First-principles data

RPBE run on Hg2ZnCd3SSe5 (P3m1) finished: cell volume = 359.6 Å³, number of atoms in the cell = 12, volume per atom = 29.97 Å³
optB88-vdW run on rhombohedral As1 B2 Sb1 (R3m) finished: cell volume (hexagonal axes, Z = 3) = 195.6 Å³
r²SCAN+rVV10 run on orthorhombic Gd1 I1 Te1 (Pmmn) finished: cell volume (6 atoms) = 233.3 Å³
LAK run on Ba2ZrTiO6 (Fm-3m) finished: cell volume = 565.1 Å³, number of formula units Z = 4, volume per atom = 14.13 Å³
BLYP run on corundum-type Mg4Ta2O9 (P-3c1) finished: cell volume = 339.6 Å³, number of atoms in the cell = 30, volume per atom = 11.32 Å³
DFT-r2SCAN run on rhombohedral ordered Sc0.2In0.6Ga0.2N (R3m) finished: cell volume (hexagonal axes) = 436.1 Å³, number of atoms in the cell = 30, volume per atom = 14.54 Å³
r²SCAN+rVV10 run on trigonal Ga1 Ge1 Se1 (P-3m1) finished: cell volume (Z = 2) = 144.2 Å³
DFT-r2SCAN run on orthorhombic Ge1 La1 (Pnma) finished: cell volume = 216.0 Å³, number of atoms in the cell = 8
DFT (LDA) run on hexagonal Te1 Zn1 (P63/mmc) finished: cell volume = 88.52 Å³, number of formula units Z = 2
DFT-PBEsol run on monoclinic C5 Hf1 Ta4 (C2/m) finished: cell volume (Z = 2) = 223.5 Å³
DFT-PBEsol run on hexagonal As1 Cu1 F3 Li4 (P6/mmm) finished: cell volume = 113.6 Å³, number of atoms in the cell = 9
PET-OMat-S (machine-learned potential) run on covellite CuS finished: cell volume (12 atoms) = 205.3 Å³